Computed values

| Formula | Space group | Method | Isochoric heat capacity (50 K) [J/(mol K)] | Isochoric heat capacity (100 K) [J/(mol K)] | Isochoric heat capacity (200 K) [J/(mol K)] | Isochoric heat capacity (298 K) [J/(mol K)] | Isochoric heat capacity (600 K) [J/(mol K)] | Isochoric heat capacity (1000 K) [J/(mol K)] |
|---|---|---|---|---|---|---|---|---|
| monoclinic TlFe2S3 | #11 | r²SCAN | 52.8 | 86.4 | 123.0 | 136.2 | 145.8 | 148.2 |
| BiRhO3 | Pnma | r²SCAN | 22.0 | 48.5 | 84.0 | 101.5 | 118.0 | 122.0 |
| NiSiTe | Pca21 | r²SCAN | 14.7 | 39.6 | 61.8 | 68.4 | 73.2 | 74.1 |
| rhombohedral Ti2In2N | #166 | r²SCAN | 29.0 | 62.5 | 95.0 | 108.0 | 120.0 | 123.0 |
| Ta4BTe8 | Pbam | r²SCAN+rVV10 | 125 | 228 | 283 | 302 | 317 | 321 |
| BaGa2Ge2O8 | P21/c | r²SCAN | 53 | 116 | 194 | 239 | 295 | 313 |
| tetragonal HfCuGe | #139 | r²SCAN | 21.6 | 49.2 | 66.6 | 70.8 | 73.8 | 74.4 |
| orthorhombic SrAlO(BO3) | #56 | r²SCAN | 20.3 | 49.7 | 88.9 | 113.4 | 149.8 | 163.8 |